First-principles data

Calculations on CdI2-type tin(IV) selenide with PBE+D3(BJ) yield a unit cell volume of 76.75 Å³ and a number of formula units Z of 1.
With DFT-PBEsol, we obtain for ZrN (zirconium mononitride) (P6$_{3}$/mmc) a unit cell volume of 141.6 Å³ and a number of formula units Z of 6.
With PET-OMAD-S+D3(BJ) (machine-learned potential), we obtain for Cd3Hg2SeTe4 (I-4m2) a unit cell volume (20 atoms) of 638.1 Å³.
With DFT-r2SCAN, we obtain for Rh$_{3}$Ir$_{5}$ (P4/mmm) a unit cell volume (8 atoms) of 112.2 Å³.
With PET-MAD-S 1.6 (machine-learned potential), we obtain for CdHg2Se3 (P3m1) a unit cell volume (6 atoms) of 176.9 Å³.
Calculations on monoclinic ordered PbS0.25Se0.25Te0.5 (Pm) with DFT (LDA) yield a unit cell volume (8 atoms) of 237.9 Å³ and a volume per atom of 29.74 Å³.
Calculations on FrRb$_{3}$Se$_{2}$ (P$\bar{4}$m2) with PET-MAD-S 1.6 (machine-learned potential) yield a unit cell volume of 272.9 Å³ and a number of formula units Z of 1.
Calculations on infinite-layer CaCuO$_{2}$ with DFT-PBE yield a unit cell volume (Z = 1) of 48.77 Å³.
With r²SCAN+rVV10, we obtain for NaLi13Cu7Sn7 (R3m) a unit cell volume (hexagonal axes) of 1305 Å³ and a number of formula units Z of 3.
With DFT-PBEsol, we obtain for Sc$_{2}$Y$_{2}$AlN$_{5}$ (R3m) a unit cell volume (hexagonal axes, Z = 3) of 355.3 Å³.
With DFT-HSE06, we obtain for MgAu$_{2}$Al (P4/mmm) a unit cell volume of 66.75 Å³ and a number of formula units Z of 1.
With DFT-r2SCAN, we obtain for Zr$_{6}$CrSb$_{2}$ (P$\bar{6}$2m) a unit cell volume of 193.9 Å³, a number of atoms in the cell of 9 and a volume per atom of 21.54 Å³.
With r²SCAN+U, we obtain for Na11Ni5O16 (Cm) a unit cell volume of 650.2 Å³ and a number of atoms in the cell of 64.
With r²SCAN+rVV10, we obtain for La$_{2}$Co$_{2}$Si (R$\bar{3}$m) a unit cell volume (hexagonal axes) of 337.0 Å³ and a number of formula units Z of 3.
Calculations on MoRu$_{3}$Al$_{2}$ (P4/mmm) with DFT-HSE06 yield a unit cell volume of 81.61 Å³, a number of atoms in the cell of 6 and a volume per atom of 13.60 Å³.
Calculations on Mn$_{3}$Tl$_{2}$Te$_{6}$O$_{18}$ (P$\bar{1}$) with PBE+U yield a unit cell volume (Z = 1) of 479.7 Å³.
With r²SCAN+rVV10, we obtain for CsBiCdTe3 (Cmcm) a unit cell volume of 902.4 Å³ and a number of atoms in the cell of 24.
Calculations on Cu$_{2}$TiO$_{3}$(SeO$_{3}$) (P$\bar{1}$) with r²SCAN+rVV10 yield a unit cell volume of 234.6 Å³, a number of formula units Z of 2 and a volume per atom of 11.73 Å³.
With DFT-r2SCAN, we obtain for ZrNiBi (F-43m) a unit cell volume of 243.0 Å³ and a number of atoms in the cell of 12.
With r²SCAN+D3(BJ), we obtain for Cd$_{3}$Br$_{4}$Cl$_{2}$ (P$\bar{1}$) a unit cell volume (9 atoms) of 249.1 Å³.
Calculations on YCdTl$_{2}$ (Fm$\bar{3}$m) with DFT-r2SCAN yield a unit cell volume (Z = 4) of 410.7 Å³ and a volume per atom of 25.67 Å³.
With HSE06+D3, we obtain for TiSnS$_{3}$Se (Pm) a unit cell volume (Z = 2) of 269.2 Å³.
Calculations on NaAuBr$_{4}$ (P2$_{1}$/c) with r²SCAN+rVV10 yield a unit cell volume (12 atoms) of 344.5 Å³.
With DFT (LDA), we obtain for K$_{4}$SiGeAs$_{4}$ (I222) a unit cell volume of 563.5 Å³ and a number of formula units Z of 2.
With DFT-r2SCAN, we obtain for ScMnSi2 (Pbam) a unit cell volume of 712.8 Å³ and a number of formula units Z of 12.
With r²SCAN+D3(BJ), we obtain for Y$_{2}$SnGe (Pm) a unit cell volume of 99.06 Å³ and a number of atoms in the cell of 4.
Calculations on Ga$_{3}$In$_{4}$BN$_{8}$ (P3m1) with DFT-r2SCAN yield a unit cell volume (16 atoms) of 205.9 Å³ and a volume per atom of 12.87 Å³.
With rev-vdW-DF2, we obtain for Mg$_{3}$Sn$_{5}$O$_{8}$ (Cmm2) a unit cell volume of 575.9 Å³ and a number of formula units Z of 2.
With DFT-r2SCAN, we obtain for Ba$_{2}$LaFe$_{3}$O$_{9}$ (P4/mmm) a unit cell volume (15 atoms) of 182.6 Å³.
Calculations on PbTe$_{2}$ (Pnnm) with DFT-HSE06 yield a unit cell volume of 236.7 Å³ and a number of formula units Z of 2.
Calculations on BaMg2Zn (R3m) with DFT-r2SCAN yield a unit cell volume (hexagonal axes, Z = 3) of 376.0 Å³.
Calculations on HfAuZn$_{4}$ (P6/mmm) with PET-MAD-S 1.6 (machine-learned potential) yield a unit cell volume (Z = 1) of 93.63 Å³ and a volume per atom of 15.61 Å³.